Formula; Symmetry; System; Functional; Remark; Result; experiment
C₄₀H₃₂N₂O₄; P1̄; -; r2SCAN+rVV10 shifted to the HSE06 gap; -; "refractive index n (λ → ∞) 1.79; high-frequency dielectric constant ε_∞ 3.19; refractive index at 589 nm 1.83; optical birefringence (λ → ∞) 0.238; optical birefringence at 589 nm 0.272; ν_d 24"; -
amorphous C:H (69 at.% C and 31 at.% H, 1.988 g/cc); -; -; r2SCAN+rVV10; a learned potential made the glass; "vibrational specific heat (harmonic, T = 100 K) 0.191 J/g·K; vibrational specific heat (harmonic, T = 150 K) 0.358 J/g·K; vibrational specific heat (harmonic, T = 200 K) 0.538 J/g·K; vibrational specific heat (harmonic, T = 250 K) 0.722 J/g·K; vibrational specific heat (harmonic, T = 300 K) 0.905 J/g·K; vibrational specific heat (harmonic, T = 400 K) 1.24 J/g·K"; -
Al₂O₃; C2/m; p-type carriers; HSE06 with spin–orbit coupling; -; "highest power factor normalised by the relaxation time at room temperature 16 ×10¹⁰ W/(m K² s); highest power factor normalised by the relaxation time at 600 K 22 ×10¹⁰ W/(m K² s); highest power factor normalised by the relaxation time at 900 K 23 ×10¹⁰ W/(m K² s)"; -
Y₃RuAg; C2/m; -; r2SCAN meta-GGA; -; interband ε_2 averaged over 800–2500 nm 37; -
HoFeC₂; Amm2; -; r2SCAN meta-GGA; With all its spins parallel, the crystal lies 12 meV per spin above this order in r2SCAN, which is far less than in the model. So its spins don't follow the model, and none of these values can be relied on; "Néel temperature excluding 4f moments 279 K; magnetic ordering temperature in the mean-field approximation with 4f moments omitted 345 K; spin wave (SW) bandwidth W_SW 145 meV; maximum spin wave speed c_max 45 km s⁻¹"; -
ordered Ba₀.₂₅Sr₀.₇₅Cl₂; Pm3̄m; -; r2SCAN with spin–orbit coupling; -; "conduction-band spin splitting 0.00 meV; CB spin-splitting coefficient α 0.00 eV Å"; -
MgSn(BO₃)₂; R3̄; antisite Mg on the Sn sublattice, growth conditions most conducive to defect formation; r2SCAN with HSE06 band edges; further charges may be stable; "energy of formation for net charge -1 with the electron chemical potential at the VBM 4.89 eV; energy of formation for net charge -2 with the electron chemical potential at the VBM 7.42 eV"; -
ZrMn₄Ge₆; Fmm2; -; r2SCAN meta-GGA; -; "G-modulus 51.4 GPa; modulus of elasticity 131 GPa; lateral contraction ratio ν 0.27; D_calc 7.05 g/cm3; hydrostatic bulk modulus 96.8 GPa; universal elastic anisotropy index 0.36"; -
zinc-blende ZnS; F4̄3m; -; HSE06+D3; -; enthalpy of formation -0.96 eV per atom; formation enthalpy = -205.2 kJ/mol (cubic, 298 K)
GaAlN2; P3m1; Al migration by the vacancy mechanism, charge: 3, path: the easiest; r2SCAN on a learned potential's paths; -; diffusion barrier 2.36 eV; -
EuCuSeF; P4/nmm; -; r2SCAN shifted to the HSE06 gap; -; "theoretical absorption onset relative to the band gap 0.22 eV; absorption threshold for vertical transitions at α = 10 μm⁻¹ 3.00 eV; α_dir(589 nm) 0.79 per μm; maximum theoretical PV efficiency for a 0.5-micrometer-thick absorber (direct absorption only) 16.5 %"; -
LiPbTiF₆; Cc; -; r2SCAN+U; -; average electron effective mass 16.00 mₑ; -
2D heterostructure GeBi₂Te₄/Cu₂WS₄; -; -; r2SCAN+rVV10; -; "interlayer binding energy per unit area 13.20 meV/Å²; interlayer spacing 3.333 Å"; -
Y₂C₂Se; C2/c; -; r2SCAN meta-GGA; -; ρλ product along the least favorable axis 120 ×10⁻¹⁶ Ω m²; -
AgPdPtF6; P42nm; -; r2SCAN meta-GGA; -; "Curie temp. 112 K; T_MF 142 K; Θ_CW 142 K; spin wave (SW) bandwidth W_SW 121 meV; spin-wave exchange stiffness D 431 meV Å²; exchange stiffness 1.3 pJ/m"; -
Ba5In2O2; C2/m; -; r2SCAN+rVV10; -; enthalpy of formation -1.50 eV per atom; -
Hf₂W₃C₅; P6₃/mmc; -; r2SCAN meta-GGA; -; "D_calc 14.47 g/cm3; energy relative to the most stable decomposition products 80 meV atom⁻¹; cohesive energy 7.93 eV per atom; electronic density of states at the Fermi level N(E_F) 0.10 per eV per atom"; -
NiGa₂Al₆; Immm; -; r2SCAN meta-GGA; -; "bare plasma frequency ω_pl 5.04 eV; RMS Fermi velocity 8.26 ×10⁵ m/s; figure of merit ρ_0λ 16.9 ×10⁻¹⁶ Ω m²; lowest plasma frequency ω_p 4.79 eV; maximum Drude plasma frequency 5.34 eV; resistivity × MFP along the best axis 15.6 ×10⁻¹⁶ Ω m²"; -
CsNaOsO₄; I4̄; (100) in-plane biaxial strain of -1%; HSE06 hybrid DFT; -; theoretical minimum vertical band gap 2.647 eV; -
LiTbCu₂P₂; P3̄m1; -; r2SCAN meta-GGA; -; "occupation n_5d per Tb atom 2.3; occupation n_3d per Cu atom 9.7; Cu 3d-band center vs. E_F (occupied states) -3.73 eV; occupation n_3p per P atom 4.2; P 3p-band center vs. E_F (occupied states) -4.02 eV"; -
Cs₂Rb₂RuO₄; C2/m; -; r2SCAN meta-GGA; -; "average Bader charge of Cs 0.81 e; average Bader charge of Rb 0.82 e; average Bader charge of Ru 1.41 e; average Bader charge of O -1.17 e"; -
UCuSn; P6₃/mmc; -; r2SCAN meta-GGA; -; theoretical band-gap energy 0.00 eV; band gap = 0 eV (CaIn2 type, a metal, no gap)
PbBi₂₅MnThTe₇Se₁₁S₃; P1; (001)-oriented surface; PET-MAD, on structures that it relaxed and DFT didn't; on the Bi side of (001), nearest to Bi; "H₂O dissociation barrier starting from the gas-phase molecule, with energies and relaxed structures from a machine-learned interatomic potential 2.54 eV; dissociation barrier of adsorbed H₂O (MLIP, on MLIP-relaxed structures) 2.66 eV; transition-state energy for H₂O dissociation (MLIP energies and geometries) 2.54 eV"; -
La₂Sn₃; P1̄; -; r2SCAN meta-GGA; -; enthalpy of formation -0.84 eV per atom; -